DFT-HSE06 run on strontium thulium oxide Sr3Tm2O6 in R-3c finished: unit cell volume (hexagonal axes, 66 atoms) = 1024 Å³
DFT-r2SCAN run on yttrium nickel arsenide Y2NiAs in Amm2 finished: unit cell volume (Z = 2) = 170.8 Å³, volume per atom = 21.35 Å³